Calculated properties

Ba2NpMoO6 in I4/m, No. 87 / r²SCAN+U / unit cell volume 305.0 Å³ / number of formula units Z 2
beta-Co / DFT (PBE) / unit cell volume (4 atoms) 43.90 Å³
GaSb / PET-OMAD-S (machine-learned potential) / unit cell volume 228.1 Å³ / number of formula units Z 4
NaAgNpBr6 in P-31c / r²SCAN+U / conventional cell volume (18 atoms) 564.8 Å³
In2Ga2S2TeSe in Pm, No. 6 / DFT-LDA / cell volume 187.0 Å³ / number of atoms in the cell 8
Al3P2As in P3m1 / DFT (PBE) / conventional cell volume (6 atoms) 130.7 Å³
Rb3SbTe3 in R3m, No. 160 / DFT (r2SCAN) / conventional cell volume (hexagonal axes, 21 atoms) 921.6 Å³
Ca2TiSnO6 in P4/mmm / DFT (r2SCAN) / conventional cell volume (10 atoms) 122.7 Å³ / volume per atom 12.27 Å³
NaAuC2 in C2/m / DFT (r2SCAN) / unit-cell volume 144.5 Å³ / number of atoms in the cell 8 / volume per atom 18.06 Å³
ScTiSi in P-62m / DFT (r2SCAN) / unit-cell volume (9 atoms) 161.6 Å³
SiGe in Cc / DFT (PBEsol) / cell volume V 686.3 Å³ / number of formula units Z 16
W2CoAl3 in R-3m, No. 166 / DFT (r2SCAN) / cell volume (hexagonal axes, Z = 3) 243.6 Å³